Compound & Space group & System & Method & Result \\
\hline
Ag₃ZrF₇ & Cm & on the lattice of Ag3TiF7 & HSE06+BSE & binding energy of the lowest Q = 0 exciton 1.383 eV; optical gap (lowest bright exciton) 2.604 eV \\
Gd2HgPb3 & Cmmm & - & r2SCAN meta-GGA & density of states at the Fermi level with spin-orbit coupling 0.48 per eV per atom \\
K8As2Te & Immm & - & r²SCAN+rVV10 shifted to the HSE06 gap & calculated E_onset − Eg 0.20 eV; photon energy at which the direct absorption coefficient reaches 10 μm⁻¹ 2.14 eV; direct absorption coefficient at 589 nm 9.4 per μm; photovoltaic efficiency limit of a 0.5 μm film from direct optical transitions 28.2 % \\
SbP₂O₇ & P2₁ & - & r2SCAN meta-GGA & CBM effective mass 1.80 m0 \\